Calculated properties

| Formula | Space group | Case | Method | Remark | Result |
|---|---|---|---|---|---|
| Pb$_3$MgHg$_2$Te$_6$ | Cmmm | at 2 gigapascals | r2SCAN | - | mean density of states in a window of roughly ±0.4 eV centred on E$_F$ 0.258 states/eV per atom |
| FeCo$_5$Al$_6$ | Cmmm | neutral $\mathrm{Fe_{Co}}$ (site 2 of 3), 36-atom supercell | HSE03 | - | mean density of states in a window of roughly ±0.4 eV centred on E$_F$ 0.173 states/eV per atom |
| InAu$_2$Sb | P$\bar{6}$m2 | neutral $\mathrm{In_{Sb}}$, 32-atom supercell | r2SCAN | - | mean density of states in a window of roughly ±0.4 eV centred on E$_F$ 0.302 states/eV per atom |
| Pd3Au12In | P4/mmm | neutral In-on-Pd antisite (site 1 of 2), 32-atom cell | r2SCAN | - | mean density of states in a window of roughly ±0.4 eV centred on E$_F$ 0.328 states/eV per atom |
| Y$_3$Ni$_4$Ge$_4$ | Immm | - | PBEsol | - | mean density of states in a window of roughly ±0.4 eV centred on E$_F$ 0.604 states/eV per atom |
| MgYScPt2 | F222 | - | vdW-DF2 | - | mean density of states in a window of roughly ±0.4 eV centred on E$_F$ 0.739 states/eV per atom |
| Nb$_4$Mo$_5$ | P$\bar{3}$m1 | neutral $\mathrm{v_{Mo}}$ (next to 1 Mo and 7 Nb), 36-atom supercell | r²SCAN+SOC | - | mean density of states in a window of roughly ±0.4 eV centred on E$_F$ 0.610 states/eV per atom |
| LaAmI$_6$ | P$\bar{3}$ | SL with (m, n) = (2, 2) | v2-sregTM | doubtful | mean density of states in a window of roughly ±0.4 eV centred on E$_F$ 0.899 states/eV per atom; DOS spin polarization near E$_F$ 83.87 % |
| TiAg$_3$Zn$_{12}$ | P4/mmm | - | vdW-DF2 | - | mean density of states in a window of roughly ±0.4 eV centred on E$_F$ 0.289 states/eV per atom |
| ZrNbSn2Te4Se4 | Pm | - | r²SCAN+D3(BJ) | - | mean density of states in a window of roughly ±0.4 eV centred on E$_F$ 0.338 states/eV per atom; ZrNbSn$_2$Te$_8$–ZrNbSn$_2$Se$_8$ mixing energy (Pm endmembers as reference) 1.215 meV/atom |
| AgMnTiS4 | Imma | - | HSE06 | - | mean density of states in a window of roughly ±0.4 eV centred on E$_F$ 0.221 states/eV per atom; maximum atom-resolved spin moment 3.827 μ_B |
| Ge4 Nd1 Rh6 | P6̄m2 | - | rMS-RPBEl | - | mean density of states in a window of roughly ±0.4 eV centred on E$_F$ 0.413 states/eV per atom |
| Hg2OTe | Cm | - | LDA | - | mean density of states in a window of roughly ±0.4 eV centred on E$_F$ 0.135 states/eV per atom |
| PtPd$_9$Sn$_2$ | P4/mmm | - | MS1 | - | mean density of states in a window of roughly ±0.4 eV centred on E$_F$ 0.909 states/eV per atom |
| Sr$_3$Rh$_2$Cu | R$\bar{3}$c | neutral $\mathrm{Cu_{i}}$, 24-atom supercell | HSE06 | - | mean density of states in a window of roughly ±0.4 eV centred on E$_F$ 0.371 states/eV per atom |
| TaNi7 | P-6m2 | neutral Ni vacancy (site 3 of 3), 24-atom cell | r2SCAN | - | mean density of states in a window of roughly ±0.4 eV centred on E$_F$ 1.353 states/eV per atom |
| Y$_4$SiPTeSe | Imma | C2/m configuration, 100% heteroatomic pairs | PBEsol | - | mean density of states in a window of roughly ±0.4 eV centred on E$_F$ 0.256 states/eV per atom; shear modulus (VRH average) 48.20 GPa; E$_{VRH}$ 119.6 GPa; highest zone-center phonon frequency of the computed cell 300.9 cm^-1; energy relative to the P2/m ordering 71.81 meV/atom; Poisson's ratio ν$_H$ in the Hill approximation 0.240 |
| Ag$_3$AsSe$_4$ | P$\bar{4}$3m | - | mTASK | - | mean density of states in a window of roughly ±0.4 eV centred on E$_F$ 0.303 states/eV per atom |
| ordered TaSi$_{0.5}$Ge$_{0.5}$ | Pmm2 | neutral $\mathrm{Ta_{Si}}$, 32-atom supercell | WC | - | mean density of states in a window of roughly ±0.4 eV centred on E$_F$ 0.457 states/eV per atom |
| BaCa3Ag2 | P4mm | - | MS-B86bl | - | mean density of states in a window of roughly ±0.4 eV centred on E$_F$ 0.846 states/eV per atom |
| Ti8Fe3Ni | P422 | - | PBEsol | - | mean density of states in a window of roughly ±0.4 eV centred on E$_F$ 1.246 states/eV per atom; single-crystal elastic constant C11 185.0 GPa; single-crystal elastic constant C12 186.1 GPa; single-crystal elastic constant C13 91.53 GPa; single-crystal elastic constant C33 262.0 GPa; single-crystal elastic constant C44 30.35 GPa |
| NbB | P2$_1$/m | - | HSE06 | - | mean density of states in a window of roughly ±0.4 eV centred on E$_F$ 0.204 states/eV per atom |
| GeC | Ama2 | - | optPBE-vdW | - | mean density of states in a window of roughly ±0.4 eV centred on E$_F$ 0.238 states/eV per atom |
| orthorhombic NiGe | - | - | HSE06 | - | mean density of states in a window of roughly ±0.4 eV centred on E$_F$ 0.205 states/eV per atom |